Calculated properties

Cs2NbO2N [Pnma]
functional: r2SCAN+rVV10
net magnetic moment μ: 0.00 μB per atom

URh2B2C [I4/mmm]
functional: DFT-r2SCAN
remark: the magnetic order is undecided
net magnetic moment μ: 0.00 μB per atom

Mg2RuH6 [Fm-3m]
functional: DFT-r2SCAN
net magnetic moment μ: 0.00 μB per atom

V5Si3O [P6_3/mcm]
functional: DFT-PBE
net magnetic moment μ: 0.00 μB per atom